Within DFT (PBE), BaSrTi2O6 (BST50) [Amm2] is found to have a unit cell volume of 258.7 Å³ and a number of atoms in the cell of 20.
SnSbS2Cl [P21/m] was studied in r2SCAN+rVV10, where its unit cell volume (Z = 2) equals 271.2 Å³ and its volume per atom equals 27.12 Å³.
Within DFT (r2SCAN), ZrV2NiSi2 [R-3m] is found to have a unit cell volume (hexagonal axes) of 298.2 Å³, a number of atoms in the cell of 18 and a volume per atom of 16.57 Å³.
LuCuMgTe3 [R3m] was studied in DFT (r2SCAN), where its unit cell volume (hexagonal axes) equals 530.5 Å³ and its number of atoms in the cell equals 18.
CuAu-ordered GaInP2 [P-4m2] was studied in MACE-MPA-0 (machine-learned potential), where its unit cell volume equals 95.10 Å³ and its number of formula units Z equals 1.
BaCaAg3 [Cmcm] was studied in DFT (r2SCAN), where its unit cell volume equals 571.2 Å³ and its number of formula units Z equals 4.
HfIrSiTe6 [P21/m] was studied in r2SCAN+rVV10, where its unit cell volume equals 1013 Å³ and its number of formula units Z equals 4.
Fe4Co3Ni [R-3m] was studied in DFT (r2SCAN), where its unit cell volume (hexagonal axes, Z = 3) equals 275.0 Å³.
Within r2SCAN+rVV10, Sn2Ge2SSe3 [R3m] is found to have a unit cell volume (hexagonal axes) of 583.1 Å³ and a number of formula units Z of 3.
Within PET-MAD-S 1.6 (machine-learned potential), ZnSnN2 [R3m] is found to have a unit cell volume (hexagonal axes) of 162.8 Å³ and a number of formula units Z of 3.
Within MACE-MPA-0 (machine-learned potential), LuTiSO6 [P312] is found to have a unit cell volume of 97.10 Å³ and a number of formula units Z of 1.
KTl2InF4 [Pm] was studied in PET-MAD-S 1.6 (machine-learned potential), where its unit cell volume equals 167.0 Å³ and its number of atoms in the cell equals 8.
Within PET-OMAD-S (machine-learned potential), SiGe [P3m1] is found to have a unit cell volume of 169.7 Å³, a number of formula units Z of 4 and a volume per atom of 21.21 Å³.
NbPt [P4/nmm] was studied in DFT (PBEsol), where its unit cell volume equals 64.79 Å³ and its number of formula units Z equals 2.
L12 YPt3 [Pm-3m] was studied in DFT (PBEsol), where its unit cell volume equals 67.04 Å³ and its number of formula units Z equals 1.
3C-silicon carbide [F-43m] was studied in MS2, where its unit cell volume equals 82.42 Å³ and its number of atoms in the cell equals 8.
Within DFT (PBE), LiAlO2 (lithium aluminate) [P3m1] is found to have a unit cell volume of 41.10 Å³ and a number of formula units Z of 1.
Ru2Pt [I4/mmm] was studied in DFT (r2SCAN), where its unit cell volume equals 84.66 Å³ and its number of atoms in the cell equals 6.
Within DFT (PBE), BaPbSn2O6 [Amm2] is found to have a unit cell volume of 296.8 Å³, a number of atoms in the cell of 20 and a volume per atom of 14.84 Å³.
alpha-cristobalite aluminum phosphate was studied in SevenNet-0 (machine-learned potential), where its unit cell volume equals 379.7 Å³ and its number of formula units Z equals 4.
MgZnO2 [P3m1] was studied in DFT (PBEsol), where its unit cell volume (8 atoms) equals 94.68 Å³.
tetragonal Ru2Ge3 was studied in PBE+D3, where its unit cell volume (20 atoms) equals 303.2 Å³.
Within MACE-MPA-0 (machine-learned potential), Mg2SiO4 [Pbam] is found to have a unit cell volume of 127.0 Å³ and a number of atoms in the cell of 14.
Sc3GeN [Pm-3m] was studied in DFT (r2SCAN), where its unit cell volume (5 atoms) equals 82.20 Å³ and its volume per atom equals 16.44 Å³.